Simulation summary

[DFT (r2SCAN)] ScAl2Ge (space group I4/mmm, No. 139): plasma frequency = 5.64 eV, rms Fermi velocity = 8.92 ×10⁵ m/s, resistivity times mean free path = 14.3 ×10⁻¹⁶ Ω m², lowest plasma frequency = 5.43 eV, highest plasma frequency = 5.74 eV, resistivity times mean free path along best axis = 14.3 ×10⁻¹⁶ Ω m²
[DFT (r2SCAN)] Ba2CuZn2P3 (space group P6_3/mmc, No. 194) (remark: without LO-TO splitting): top optical phonon = 302 cm⁻¹
[r2SCAN with HSE06 band edges] Ca7NbSi4O17F (space group Pc, No. 7), V_O center, Wyckoff 2a (0.64, 0.27, 0.18), at the chemical potential limit that most favors the defect (remark: further charges may be stable): formation energy with Fermi level in mid gap = 0.34 eV
[DFT (PBEsol)] W2RuNi (space group Pmm2, No. 25) (remark: doubtful: the average over energy may be far from the value at the Fermi level itself, and can even change the other way): density of states within about 0.2 eV of the Fermi level = 0.894 states/eV per atom
[DFT (r2SCAN)] TlCrPa2O8 (space group Cmmm, No. 65): largest spin moment within a sphere = 2.44 μB
[DFT (r2SCAN)] Ti2PdSb3 (space group P-4m2, No. 115), lattice parameters set to Hf2PdSb3 values: lowest optical phonon at the zone centre (negative if imaginary) = 45.87 cm⁻¹
[DFT (r2SCAN)] Cs2NbF6 (space group Cmcm, No. 63): energy above hull = 0.0 meV/atom, cohesive energy = 4.73 eV/atom, density = 4.51 g/cm³
[DFT (r2SCAN)] LaNiAuGe2 (space group I-4m2, No. 119): states at the Fermi level = 0.43 per eV per atom
[DFT (PBEsol)] Sn3Te4 (space group R-3m, No. 166): energy of formation = -0.22 eV per atom
[r2SCAN+rVV10] InP(100)/cubic CuI(100) heterointerface, coincidence cell 2 (remark: not checked against measurements): valence offset (film less substrate) = -1.21 eV, conduction offset (film less substrate) = -1.69 eV
[DFT (r2SCAN)] V5MnRu2 (space group I4/mmm, No. 139): log moment slope with log volume = 15.7, hydrostatic bulk modulus = 146 GPa
[r2SCAN+rVV10 with HSE06 band edges] SrBi2Ta2O9(100)/YN(100) heterointerface: valence offset (film less substrate) = -1.81 eV, conduction offset (film less substrate) = 0.86 eV
[r2SCAN+rVV10] Li3Mg2Hg (space group Amm2): energy of formation = -0.20 eV per atom
[r2SCAN+rVV10] Zn2SnO4(001) [spinel (100)] grown on AlInP2(100) [zincblende (110)]: work of separation = 1.74 J/m², shortest distance across = 1.76 Å, interface dipole = -1.16 eV
[PET-MAD-S 1.6 (machine-learned potential)] CaCd (space group Fd-3m, No. 227): volume = 25.6 Å³ per atom
[r2SCAN+rVV10] BeTe (space group F-43m): binding energy of a hydrogen-like donor = 91.4 meV, orbital radius of a hydrogen-like donor = 9.4 Å, static permittivity that screens a point charge = 8.1